Simulation summary

r2SCAN+rVV10 gives amorphous Sb59Se41 (remark: a learned potential made the glass; this method failed its lab check; its conductivities tend to be low) an Allen-Feldman thermal conductivity at 300 K of 0.160 W m⁻¹ K⁻¹ and a thermal diffusivity α at 300 K of 0.124 mm²/s.
r2SCAN+rVV10 gives amorphous Ge35Ga18Te26Se21 (remark: a learned potential made the glass; this method failed its lab check; its conductivities tend to be low) an Allen-Feldman thermal conductivity at 300 K of 0.191 W m⁻¹ K⁻¹ and a thermal diffusivity α at 300 K of 0.136 mm²/s.
r2SCAN+rVV10 gives amorphous C (2.3 g/cc) (remark: a learned potential made the glass; this method failed its lab check; its conductivities tend to be low) an Allen-Feldman thermal conductivity at 300 K of 1.95 W m⁻¹ K⁻¹ and a thermal diffusivity α at 300 K of 1.11 mm²/s.
r2SCAN+rVV10 gives amorphous Si87Mg13 oxide (remark: a learned potential made the glass; the cells have voids; this method failed its lab check; its conductivities tend to be low) an Allen-Feldman thermal conductivity at 300 K of 0.910 W m⁻¹ K⁻¹ and a thermal diffusivity α at 300 K of 0.535 mm²/s.
r2SCAN+rVV10 predicts that amorphous 90.1ZrO2-9.9Sc2O3 (mol%) (remark: a learned potential made the glass; this method failed its lab check; its conductivities tend to be low) has an Allen-Feldman thermal conductivity at 300 K of 1.10 W m⁻¹ K⁻¹ and a thermal diffusivity α at 300 K of 0.429 mm²/s.
r2SCAN+rVV10 gives amorphous In60Sn40 oxide (remark: a learned potential made the glass; this method failed its lab check; its conductivities tend to be low) an Allen-Feldman thermal conductivity at 300 K of 0.808 W m⁻¹ K⁻¹ and a thermal diffusivity α at 300 K of 0.326 mm²/s.
r2SCAN+rVV10 predicts that amorphous Ge13P10S40Te37 (remark: a learned potential made the glass; the alloy has partly unmixed; this method failed its lab check; its conductivities tend to be low) has an Allen-Feldman thermal conductivity at 300 K of 0.141 W m⁻¹ K⁻¹ and a thermal diffusivity α at 300 K of 0.114 mm²/s.
r2SCAN+rVV10 predicts that amorphous Ga17Te77Se6 (remark: a learned potential made the glass; this method failed its lab check; its conductivities tend to be low) has an Allen-Feldman thermal conductivity at 300 K of 0.131 W m⁻¹ K⁻¹ and a thermal diffusivity α at 300 K of 0.113 mm²/s.
r2SCAN+rVV10 gives amorphous C56H44 (2.476 g/cc) (remark: a learned potential made the glass; the glass is under strong stress; this method failed its lab check; its conductivities tend to be low) an Allen-Feldman thermal conductivity at 300 K of 1.51 W m⁻¹ K⁻¹ and a thermal diffusivity α at 300 K of 0.766 mm²/s.
r2SCAN+rVV10 gives amorphous 42.6Ta2O5-21.3Sc2O3-27.9HfO2-8.2SiO2 (mol%) (remark: a learned potential made the glass; this method failed its lab check; its conductivities tend to be low) an Allen-Feldman thermal conductivity at 300 K of 0.786 W m⁻¹ K⁻¹ and a thermal diffusivity α at 300 K of 0.328 mm²/s.
r2SCAN+rVV10 gives amorphous Sn79Al7In7Zn7 oxide (remark: a learned potential made the glass; this method failed its lab check; its conductivities tend to be low) an Allen-Feldman thermal conductivity at 300 K of 0.818 W m⁻¹ K⁻¹ and a thermal diffusivity α at 300 K of 0.329 mm²/s.
r2SCAN+rVV10 gives amorphous Nb43Ta30Ti27 oxide (remark: a learned potential made the glass; this method failed its lab check; its conductivities tend to be low) an Allen-Feldman thermal conductivity at 300 K of 0.763 W m⁻¹ K⁻¹ and a thermal diffusivity α at 300 K of 0.346 mm²/s.
r2SCAN+rVV10 gives amorphous Si21Ge15Te56Se8 (remark: a learned potential made the glass; this method failed its lab check; its conductivities tend to be low) an Allen-Feldman thermal conductivity at 300 K of 0.123 W m⁻¹ K⁻¹ and a thermal diffusivity α at 300 K of 0.106 mm²/s.
r2SCAN+rVV10 gives amorphous 32.5In2O3-49SnO2-18.5SiO2 (mol%) (remark: a learned potential made the glass; this method failed its lab check; its conductivities tend to be low) an Allen-Feldman thermal conductivity at 300 K of 0.708 W m⁻¹ K⁻¹ and a thermal diffusivity α at 300 K of 0.298 mm²/s.
r2SCAN+rVV10 predicts that amorphous 18HfO2-7TiO2-75TeO2 (mol%) (remark: a learned potential made the glass; this method failed its lab check; its conductivities tend to be low) has an Allen-Feldman thermal conductivity at 300 K of 0.529 W m⁻¹ K⁻¹ and a thermal diffusivity α at 300 K of 0.253 mm²/s.
r2SCAN+rVV10 predicts that amorphous In6Se94 (remark: a learned potential made the glass; this method failed its lab check; its conductivities tend to be low) has an Allen-Feldman thermal conductivity at 300 K of 0.133 W m⁻¹ K⁻¹ and a thermal diffusivity α at 300 K of 0.103 mm²/s.